{"formula": "Be2MgO10Sc2Ti2", "sg": "P2_1/c", "case": "temperature: 300", "xc": "r2SCAN", "lattice thermal conductivity along the c axis at 300 K (BTE, r2SCAN) [W/m·K]": 7.55}
{"formula": "Cd4Cs2HgSe8Sn", "sg": "C2/c", "case": "temperature: 300", "xc": "r²SCAN+rVV10", "lattice thermal conductivity along the c axis at 300 K (BTE, r2SCAN) [W/m·K]": 0.23}